| crystal | symmetry | functional | result |
|---|---|---|---|
| SnFr<sub>2</sub>TeS<sub>2</sub> | C2/m, No. 12 | r²SCAN+rVV10 | E above hull 0.0 meV atom⁻¹; theoretical density 5.17 g/cm^3; formation energy E<sub>f</sub> calculated with spin–orbit coupling (SOC) -1.025 eV/atom |
| Ba2Sr(PO4)2 | R-3m | DFT (r2SCAN) | E above hull 9 meV atom⁻¹; cohesive energy of the solid 5.87 eV/atom; theoretical density 4.97 g/cm^3 |
| Ba<sub>2</sub>MnP<sub>2</sub>O<sub>8</sub> | P2<sub>1</sub>/c, No. 14 | r²SCAN+U | E above hull 0.0 meV atom⁻¹; theoretical density 4.42 g/cm^3 |
| NaPdIO6 | P312 | DFT (r2SCAN) | E above hull 0.0 meV atom⁻¹; cohesive energy of the solid 3.31 eV/atom; theoretical density 5.01 g/cm^3; formation energy E<sub>f</sub> calculated with spin–orbit coupling (SOC) -0.697 eV/atom |
| ZrGeTe<sub>3</sub> | Pnma, No. 62 | r²SCAN+rVV10 | E above hull 57 meV atom⁻¹; cohesive energy of the solid 4.13 eV/atom; theoretical density 5.71 g/cm^3; formation energy E<sub>f</sub> calculated with spin–orbit coupling (SOC) -0.614 eV/atom |
| Zn<sub>9</sub>Mn<sub>3</sub>P<sub>8</sub>O<sub>32</sub> | P-1, No. 2 | r²SCAN+U | E above hull 1 meV atom⁻¹; theoretical density 3.85 g/cm^3 |
| Np<sub>2</sub>ScBa<sub>3</sub>O<sub>9</sub> | Cm, No. 8 | r²SCAN+U | E above hull 23 meV atom⁻¹; theoretical density 7.43 g/cm^3 |
| C<sub>18</sub>H<sub>12</sub>B<sub>2</sub>O<sub>4</sub> | P2<sub>1</sub>2<sub>1</sub>2, No. 18 | r²SCAN+rVV10 | E above hull 252 meV atom⁻¹; cohesive energy of the solid 5.59 eV/atom; theoretical density 1.50 g/cm^3 |